{"compound": "Ca2PdCuP2", "space_group": "P-6m2", "method": "PBEsol", "lowest optical phonon at the zone centre (negative if imaginary) [cm⁻¹]": 86.45, "resistivity from phonons at 300 K (in the basal plane) [μΩ cm]": 14.56, "electron-phonon coupling constant λ": 0.284, "electrons' mean free path at 300 K [nm]": 10.86}
{"compound": "InAgZr", "space_group": "F-43m", "method": "HSEsol", "lowest optical phonon at the zone centre (negative if imaginary) [cm⁻¹]": 159.4}
{"compound": "LaFeF6", "space_group": "Fm-3m", "system": "-0.8% biaxial strain in the (110) plane", "method": "CAM-B3LYP", "lowest optical phonon at the zone centre (negative if imaginary) [cm⁻¹]": -32.57}
{"compound": "Na2TiTeO6", "space_group": "R3", "system": "-2.4% biaxial strain in the (0001) plane, other dimensions held", "method": "r2SCAN", "lowest optical phonon at the zone centre (negative if imaginary) [cm⁻¹]": 168.9}
{"compound": "Cu2CaAs2", "space_group": "P-3m1", "method": "PET-OMat-S (machine-learned potential)", "lowest optical phonon at the zone centre (negative if imaginary) [cm⁻¹]": 64.40}
{"compound": "wurtzite CdTe", "space_group": "P63mc", "method": "HSE06", "lowest optical phonon at the zone centre (negative if imaginary) [cm⁻¹]": 30.34}
{"compound": "ordered Cd0.5Mg0.5Se", "space_group": "P4/mmm", "system": "constrained to the CdMgS2 lattice", "method": "LDA", "lowest optical phonon at the zone centre (negative if imaginary) [cm⁻¹]": 35.74}
{"compound": "ordered In0.6Ga0.4As0.2Sb0.8", "space_group": "Imm2", "method": "r2SCAN", "lowest optical phonon at the zone centre (negative if imaginary) [cm⁻¹]": 35.84, "mean lattice thermal conductivity at 300 K [W/(m K)]": 11.41, "mean lattice thermal conductivity at 300 K with a single isotope of each element [W/(m K)]": 11.49}
{"compound": "SnSi3", "space_group": "R3m", "method": "GFN1-xTB (tight binding)", "lowest optical phonon at the zone centre (negative if imaginary) [cm⁻¹]": 31.60}
{"compound": "CuAuRb2Se2", "space_group": "C2/m", "system": "-1% uniaxial deformation along [001]", "method": "r2SCAN", "lowest optical phonon at the zone centre (negative if imaginary) [cm⁻¹]": 26.33, "mean electronic relative permittivity": 4.480, "long-wavelength refractive index (mean over directions)": 2.117}
{"compound": "TaLaCa2O6", "space_group": "R-3", "system": "P = 10 GPa", "method": "PBEsol", "lowest optical phonon at the zone centre (negative if imaginary) [cm⁻¹]": 89.79, "mean electronic relative permittivity": 4.509, "long-wavelength refractive index (mean over directions)": 2.123, "birefringence (extraordinary less ordinary index)": -0.029}
{"compound": "Sb4BNAs4", "space_group": "I-4", "method": "r2SCAN", "lowest optical phonon at the zone centre (negative if imaginary) [cm⁻¹]": 69.50}